Formula  Symmetry  Theory  Remark  Net magnetic moment [μB/formula unit]
Hf2Mn4Zn3C3  Cmcm, #63  r²SCAN  -  0.00
BaAgP  P63/mmc  r2SCAN+rVV10  -  0.00
KTiF2Cl2  P4/mmm  r²SCAN  another spin order may be lower  1.00
MnGa2TeO8  Cmmm, #65  r2SCAN+U  -  0.00
CoAgAl2  P4/mmm, #123  LDA  -  0.44
Cu2Sn3SiN4  P21  r2SCAN+rVV10  the magnetic order is undecided  0.22
Rb2(N3)I  P4/mbm, #127  r2SCAN+rVV10  -  0.00
Mn3FeAs2  P4mm  r²SCAN  -  6.1
La4CuNiO8  Cmmm, #65  r²SCAN  another spin order may be lower  1.01
BaFe3Ge5  P6/mmm, #191  r²SCAN  the magnetic order is undecided  7.4
PrRh2IrB2  P6222, #180  r2SCAN+rVV10  4f moments left out  0.00
spinel Hf3N4  -  r²SCAN  -  0.00
InS  P63/mmc  r2SCAN+rVV10  -  0.00
MnTeBr  Pmmn, #59  r2SCAN+rVV10  -  4.05
WMoS4  P-6m2, #187  HSE06+D3  -  0.00
KCr2Cl5  P4/mmm  PBE  -  0.00
TlAuBr4  P21/c, #14  r2SCAN+rVV10  -  0.00
Sr2Rh2Zn  P-3m1, #164  r2SCAN+rVV10  -  0.00
TmPt3  Pm-3m, #221  HSEsol  4f moments left out  0.2
Co2PdPtCu4  P4mm  LDA (VWN)  another spin order may be lower  3.86
Tl2LaCl5  Pnma, #62  r2SCAN+rVV10  -  0.00
RuNO2F6  Cmmm, #65  r2SCAN+rVV10  other calculations of this phase find no net moment  3.0
NiI2  C2/m, #12  r²SCAN  -  0.00
La2CBr  P-3m1, #164  r²SCAN  -  0.6
Li12Fe4SbO3(HPO4)3(PO4)4(OH)  P1, #1  r2SCAN+U  the magnetic order is undecided  0.00
AlB2-type MgB2  P6/mmm  r²SCAN  -  0.00
LaBi2Al5S12  I41/acd, #142  r²SCAN  -  0.00
Ti3VC2  Imma, #74  r²SCAN  -  0.00
Co10Ge3O16  R-3m, #166  r2SCAN+U+rVV10  -  12.00
Rb6K2Na3InAl4F24  Cm, #8  r²SCAN  -  0.00
PuGe3  Pm-3m, #221  HISS  not the ground state  5.05
Ba2BiCdO6  Fm-3m, #225  r²SCAN  -  0.00